[PBEsol] RhAu5 (space group C2/m): unit-cell volume = 196.9 Å³, number of formula units Z = 2, volume per atom = 16.41 Å³
[HSE06] Li2MnTeO6 (space group C2): unit-cell volume (20 atoms) = 213.7 Å³, volume per atom = 10.68 Å³